DFT results

Crystal; Method; Remark; Result; lab value
P42/mnm IrO2(100) on C2221 Y3TaO7(100); r2SCAN+rVV10; this method failed a lab check: work of separation; W_sep 1.29 J/m2; -
hexagonal NbSi2 (10-10)/sulvanite-type Cu3VSe4 (110) interface; r2SCAN+rVV10; this method failed a lab check: work of separation; W_sep 1.66 J/m2; -
hexagonal BN (0001)/monoclinic MgGeO3 (110) interface; r2SCAN+rVV10; -; "W_sep 0.320 J/m2; shortest film–substrate distance 2.58 Å; interface dipole -0.0892 eV"; -
P213 CoSi(100) on P4/nmm CaHCl(001); r2SCAN+rVV10; this method failed a lab check: work of separation; W_sep 0.344 J/m2; -
tetragonal Zr5Te4 (110)/orthorhombic Sr2Si (001) interface; r2SCAN+rVV10; this method failed a lab check: work of separation; W_sep 0.87 J/m2; -
hexagonal CuAlO2 (11-20)/orthorhombic ScAlN2 (100) [wurtzite (11-20)] interface; r2SCAN+rVV10; -; "W_sep 2.44 J/m2; shortest film–substrate distance 1.85 Å; interface dipole 1.72 eV"; -
Pm-3m TiRe(110) on P63mc AlN(11-20); r2SCAN+rVV10; this method failed a lab check: work of separation; W_sep 2.80 J/m2; -
trigonal BiPO4 (0001)/hexagonal MoSe2 (0001) interface; r2SCAN+rVV10; -; "W_sep 0.307 J/m2; shortest film–substrate distance 3.06 Å; interface dipole 0.0268 eV"; -
monoclinic Al2O3 (100)/tetragonal Zn3P2 (001) interface; r2SCAN+rVV10; -; "W_sep 0.38 J/m2; shortest film–substrate distance 2.17 Å; interface dipole -0.80 eV"; -
Pm-3m NiAl(111) on Fd-3m HfW2(111); r2SCAN+rVV10; -; "W_sep 4.88 J/m2; shortest film–substrate distance 2.33 Å; contact potential Vc -0.693 eV"; -
cubic CuI (110)/tetragonal SrS2 (001) interface, fit 3; r2SCAN+rVV10; -; "W_sep 0.695 J/m2; shortest film–substrate distance 2.19 Å; interface dipole -0.0389 eV"; -
cubic Cu3NbSe4 (110)/cubic CdS (110) interface; r2SCAN+rVV10; -; "W_sep 0.70 J/m2; shortest film–substrate distance 2.19 Å; interface dipole -0.15 eV"; -
Fddd SrN6(001) on Fm-3m MgO(100); r2SCAN+rVV10; -; "W_sep 0.42 J/m2; shortest film–substrate distance 2.33 Å; interface dipole 0.68 eV"; -
Pb(111) on MgO(110) (rock salt structure); r2SCAN+rVV10; this method failed a lab check: a work of adhesion's change between two substrates; "W_sep 0.93 J/m2; interfacial work of adhesion (bounded above by 2γ of the metal) 0.93 J/m2; contact angle (CA) 9 deg"; Pb on MgO: work of adhesion = 0.57 J/m² ((100) face, solid metal particles, ultrahigh vacuum, adsorption calorimetry)
Im-3m Na(100) on Fm-3m YH2(111), fit 4; r2SCAN+rVV10; -; "W_sep 0.440 J/m2; shortest film–substrate distance 2.37 Å; contact potential Vc -0.205 eV"; -
P6422 TaSi2(0001) on P21 Te2O5(10-1); r2SCAN+rVV10; this method failed a lab check: work of separation; W_sep 3.03 J/m2; -
Nb(110) on Pd2Si(11−21) (Fe2P structure); r2SCAN+rVV10; this method failed its lab check; "W_sep 3.85 J/m2; interfacial work of adhesion (bounded above by 2γ of the metal) 3.85 J/m2; contact angle (CA) 56 deg"; -
fcc Co (111)/fcc Ni (111) interface; r2SCAN+rVV10; -; "W_sep 5.14 J/m2; shortest film–substrate distance 2.46 Å; contact potential Vc 0.268 eV"; -
Nb2C (01−11) with a Ca (111) overlayer; r2SCAN+rVV10; -; "W_sep 1.97 J/m2; interfacial work of adhesion (bounded above by 2γ of the metal) 1.12 J/m2; contact angle (CA) 0 deg; interface spacing 2.56 Å"; -
tetragonal MoSi2 (001)/cubic Rb2PbCl6 (100) interface; r2SCAN+rVV10; this method failed a lab check: work of separation; W_sep 0.48 J/m2; -
orthorhombic Ca3GeO (100)/rhombohedral AlF3 (10-14) interface; r2SCAN+rVV10; -; "W_sep 1.05 J/m2; shortest film–substrate distance 2.28 Å; interface dipole -3.15 eV"; -
orthorhombic Co2Si (101)/orthorhombic AgCuS (110) interface; r2SCAN+rVV10; this method failed a lab check: work of separation; W_sep 2.10 J/m2; -
YTaO4 (010) with a Fe (110) overlayer; r2SCAN+rVV10; this method failed a lab check: a work of adhesion's change between two substrates; "W_sep 1.12 J/m2; interfacial work of adhesion (bounded above by 2γ of the metal) 1.12 J/m2; contact angle (CA) 127 deg"; -
β-W (111)/cubic LaB6 (111) interface; r2SCAN+rVV10; -; "W_sep 3.27 J/m2; shortest film–substrate distance 2.13 Å; contact potential Vc 0.74 eV"; -